DFT (PBEsol) run on LaRuIrB2 (space group I-4m2) finished: cell volume V = 153.4 Å³, number of atoms in the cell = 10